When non-crystalline (SnO2)0.769(Ga2O3)0.099(WO3)0.132 is calculated with r2SCAN (remark: a learned potential made the glass), the static dielectric constant ε_0 is 13.358. We ran r2SCAN on amorphous SiOH (atomic ratio Si:O:H = 71:9:20, density 2.176 g/cm³) (remark: a learned potential made the glass) and found that its static dielectric constant ε_0 is 11.776. We ran r2SCAN on amorphous Al77Zr16Hf7 oxide (remark: a learned potential made the glass) and found that its static dielectric constant ε_0 is 11.6. When amorphous Sn20.3Zn15.2Ga3.5O61 is calculated with r2SCAN (remark: a learned potential made the glass), the static dielectric constant ε_0 is 14.467. When amorphous Si26Ge7.3O66.7 is calculated with r2SCAN (remark: a learned potential made the glass), the static dielectric constant ε_0 is 4.197. We ran r2SCAN on amorphous Zn28.5In6.1Ge5.7Si3.5O56.1 (remark: a learned potential made the glass) and found that its static dielectric constant ε_0 is 12.374. We ran r2SCAN on amorphous Si28.5B5.8O65.7 (remark: a learned potential made the glass) and found that its static dielectric constant ε_0 is 3.77. When amorphous Si29.8Al9.4O34.6N26.1 is calculated with r2SCAN (remark: a learned potential made the glass), the static dielectric constant ε_0 is 7.065.